Q: What does r2SCAN+U+rVV10 give for CrUBr6 (C2/m)?
A: The geometric thickness of one layer (without vdW radii) is 3.70 angstrom, the monolayer strain on release from the crystal is 0.0 %, the interlayer d-spacing of the bulk is 5.72 angstrom and the shortest interlayer contact is 3.88 angstrom.